Crystal; Symmetry; Theory; Result
rutile TaO2; -; r2SCAN+rVV10; "unit-cell volume (Z = 2) 69.84 Å³; volume per atom 11.64 Å³"
BaWO4; Cmcm, orthorhombic; PBEsol; "conventional cell volume 336.3 Å³; number of atoms in the cell 24; volume per atom 14.01 Å³"